First-principles data

Co₂FeMn (210) (Fm-3m) was studied in r²SCAN, where its surface energy per unit area equals 2.68 J/m². Zn₃Au₄Ag (I4/mmm) was studied in r²SCAN, where its reflectivity for light of wavelength 450 nm equals 67 %, its reflectivity for light of wavelength 550 nm equals 75 %, its reflectivity for light of wavelength 633 nm equals 81 % and its reflectivity for light of wavelength 650 nm equals 82 %. Within r²SCAN shifted to the HSE06 gap, W₂O₁₁P₂ (P2₁/m) is found to have a static refractive index n(0) of 1.92, an optical permittivity ε_opt of 3.70, a n at 589 nm of 1.98, a long-wavelength refractive-index anisotropy of 0.080, a refractive-index anisotropy at 589 nm of 0.088 and an Abbe coefficient of 25. W₅Ta₄ (10-10) (P-3m1) (11.7 Å thick layer) was studied in r²SCAN, where its mean distance to the closest neighbouring atom equals 2.668 Å, its film thickness t from the outermost nuclear positions equals 10.25 Å and its minimum interatomic distance equals 2.513 Å. Zr2FeRh (Fm-3m) was studied in r²SCAN, where its saturation magnetic polarisation J_s equals 0.18 T and its degree of spin polarisation at the Fermi energy equals 61 %. In experiments on Cu5La (P6/mmm), the Debye temperature is 258.9 K (Haucke compound, polycrystal, calorimetric, low-temperature calorimetry). Within r²SCAN, CaCu5-type Cu₅La (P6/mmm) (remark: metallic, and in good metals electrons carry most of the heat) is found to have an electronic thermal conductivity from the Wiedemann–Franz law at 300 K of 32 W/m·K, a bulk modulus divided by modulus of rigidity of 3.52, a longitudinal sound velocity of 4.28 km/s, a shear wave velocity of 1.95 km/s, a v_m of 2.19 km/s, a Debye temperature of 262 K and a minimum phonon thermal conductivity of 0.73 W/m·K. Within HSE, C₈H₈Cu₂N₈ (010) (P2₁/c) (Cu-terminated, with N beneath, from the bulk band edges) is found to have a surface ionization potential of 6.35 eV. Mg₃Te₂Se (100) (Cmc2₁) was studied in r²SCAN+rVV10, where its surface ionization potential equals 6.35 eV. Within r²SCAN, KAgZnSeS (P-1) (on the lattice of KAgCdSeS) is found to have a theoretical energy gap of 2.20 eV. Within HSE, H on N's site in amorphous Si3N4 (remark: this method failed its lab check in oxides; a learned potential made the glass; the carrier often lies away from the defect) is found to have a σ of ε(0/-1) − E_VBM over sites of 0.35 eV. Within SevenNet-l3i5 (machine-learned potential), In₂Bi₂S (R-3m) (remark: doubtful: it relaxed to a cell whose proportions differ from the given one's by over 8%) is found to have an average volume per atom of 29.1 Å³ per atom. Within r²SCAN, Sn₄Zn₄La₃ (C2/m) is found to have an E_f of -0.61 eV/atom. Within GGA-PBEsol, AlFe₂Zr₂ (Immm) (uniaxial strain ε = -3% along [100]) (remark: without LO-TO splitting) is found to have an ω_max(Γ) of 368 cm-1. P-type transport in Ca₃P₂ (C2/m) was studied in HSE06 + SOC, where its peak τ-scaled power factor σS²/τ at 300 K equals 11 ×10¹⁰ W/(m K² s), its peak τ-scaled power factor σS²/τ at 600 K equals 15 ×10¹⁰ W/(m K² s) and its peak τ-scaled power factor σS²/τ at 900 K equals 18 ×10¹⁰ W/(m K² s). Within r²SCAN, MgN₂ (R-3m) (spin-orbit: if heavy) is found to have a logarithmically averaged phonon energy ħω_log of 26.8 meV, a clean-limit λ_L (r2SCAN, SOC-corrected where applicable) of 50 nm, a r2SCAN superconducting coherence length in the clean limit, including any spin-orbit correction of 158 nm, a superconducting gap variation across the Fermi surface (r2SCAN, SOC-corrected where applicable) of 61 % and a λ × mean-squared phonon energy from r2SCAN (SOC correction included, if any) of 932 meV². Within r²SCAN, CoSi₃P₃ (P2₁) is found to have a mean onsite force constant of the cobalt atoms of 279 N/m, a mean onsite force constant of the silicon atoms of 213 N/m and a mean onsite force constant of the phosphorus atoms of 229 N/m.